r2SCAN meta-GGA gives tetragonal SnZnO2 (tin zinc oxide) (P-4m2) a volume of the conventional unit cell of 60.17 Å³ and a number of formula units Z of 1.

BEEF-vdW predicts that tetragonal CaRhGa3 intermetallic (I4mm) has a volume of the unit cell of 200.9 Å³ and a number of formula units Z of 2.

DFT (PBEsol) predicts that BaMg2Pb2 (P4/nmm) has a unit cell volume of 297.6 Å³ and a number of formula units Z of 2.

r2SCAN meta-GGA predicts that Mg6FeRh3B20 (Pm) has a cell volume V (Z = 1) of 282.0 Å³.